Simulation summary

r2SCAN+rVV10+SOC gives SrMgTl2Cl6 (space group R-3, No. 148) a unit cell volume (hexagonal axes) of 840.9 Å³, a number of atoms in the cell of 30 and a volume per atom of 28.03 Å³.
SevenNet-0 (machine-learned potential) predicts that NaKTe (space group F-43m) has a unit cell volume (12 atoms) of 484.4 Å³.
MACE-MPA-0 (machine-learned potential) gives orthorhombic tridymite (SiO2) (space group C222_1, No. 20) a unit cell volume of 379.1 Å³ and a number of formula units Z of 8.
DFT-r2SCAN predicts that NaMnTiF6 (space group P312, No. 149) has a unit cell volume (Z = 1) of 120.9 Å³.
DFT-PBEsol gives CaMoSe4 (space group I4_1/a, No. 88) a unit cell volume (24 atoms) of 637.4 Å³.
DFT-PBEsol gives La3TiO6 (space group P-62m) a unit cell volume of 198.0 Å³, a number of formula units Z of 1 and a volume per atom of 19.80 Å³.
DFT-PBEsol gives BaCaO2 (space group P-6m2, No. 187) a unit cell volume of 67.56 Å³ and a number of formula units Z of 1.
GFN1-xTB (tight binding) gives SnSi3Ge4 (space group Amm2, No. 38) a unit cell volume of 386.1 Å³ and a number of formula units Z of 2.
DFT-PBE gives Au2Se (space group Pn-3m) a unit cell volume (Z = 2) of 175.6 Å³.
DFT-PBE predicts that Mn6IrPd (space group P-6m2) has a unit cell volume (Z = 1) of 94.23 Å³.
r2SCAN+D3(BJ) predicts that PSCl (space group P3m1, No. 156) has a unit cell volume (3 atoms) of 60.81 Å³.
DFT-PBEsol predicts that La5FeAg2 (space group Pbam, No. 55) has a unit cell volume (Z = 2) of 450.6 Å³.
DFT-PBEsol gives Nb2O5 (space group Pmma) a unit cell volume (Z = 2) of 173.2 Å³ and a volume per atom of 12.37 Å³.
DFT-HSE06 predicts that Hf2InC (space group R3m, No. 160) has a unit cell volume (hexagonal axes) of 211.9 Å³, a number of atoms in the cell of 12 and a volume per atom of 17.66 Å³.
DFT-HSE06 gives YCu2ScTe4 (space group P3m1, No. 156) a unit cell volume (Z = 1) of 219.0 Å³.
PET-OMat-S (machine-learned potential) gives Sc5RhAu4 (space group P4/mmm, No. 123) a unit cell volume of 191.2 Å³ and a number of formula units Z of 1.